Calculated properties

AuRbS in Cmcm; HSE; calculated smallest direct gap 3.14 eV
K3Nb3O6(BO3)2 in P31m; HSE; calculated bandgap energy 3.91 eV
(01-12) AlLaN2 surface in P3121; r2SCAN+rVV10; surface energy σ 1.90 J/m^2
Ti in P6/mmm, external pressure of 2 GPa; GGA-PBEsol; lowest zone-centre optic mode frequency (negative when imaginary) 138.0 cm-1
Co2CrTiSi2 in I-42d; r²SCAN; theoretical density 5.75 g cm⁻³; formation energy ΔEcp relative to the most competing phases 154 meV atom⁻¹; energy of cohesion 4.91 eV per atom
SnGeI4 in P2/m; HSE06+D3; calculated smallest direct gap 2.30 eV; calculated band gap in the presence of spin-orbit coupling 2.11 eV; theoretical density 5.33 g cm⁻³; formation energy ΔEcp relative to the most competing phases 9 meV atom⁻¹
TaCuTl2Se4 in Fddd; GGA-PBE; formation enthalpy -0.55 eV per atom
LaTlSe2 in R-3m; r2SCAN+rVV10; volume 31.7 Å^3/atom
AlGa3Ba2 in Cm; linear response in PBEsol; electron-phonon coupling constant λ 0.18
FeNiP4 in P21; r²SCAN; total magnetic moment per atom 0.00 Bohr magnetons per atom
VLi2Sb in I4/mmm; GGA-PBE; highest magnetic moment on any atom 2.93 Bohr magnetons; μ0M 0.00 T; magnitude of the spin polarisation P at the Fermi energy 0.0 %; ferromagnetic stabilization energy relative to the lowest competing magnetic order -11 meV per magnetic atom
Ti3RuPd4 in P4/mmm; r²SCAN; volume 15.0 Å^3/atom
YBe2C2 in I4/mmm; the learned potential PET-MAD, at its own relaxed structure and not DFT's; volume V after geometry optimisation with a machine-learned force field 9.73 Å^3/atom; MLIP formation energy (MLIP-relaxed structures) -0.226 eV per atom; energy relative to competing phases from a machine-learning potential at its own optimized geometries 142 meV atom⁻¹
B2 AlCo in Pm-3m, +2.25% [110] uniaxial strain; BLYP; density of states within about 0.2 eV of the Fermi energy 0.481 states/eV per atom; orientationally averaged unscreened plasma frequency 3.936 eV; directionally averaged resistivity–mean free path product 16.93 10⁻¹⁶ Ω m²; total energy per atom referenced to zero strain 4.654 meV atom⁻¹; uniaxial normal stress (compression negative) 5.452 GPa
WPb3O6 in R3; r²SCAN; theoretical density 9.41 g cm⁻³; formation energy ΔEcp relative to the most competing phases 62 meV atom⁻¹; energy of cohesion 5.04 eV per atom
CuAu-ordered GaInSb2; r²SCAN; volume 32.0 Å^3/atom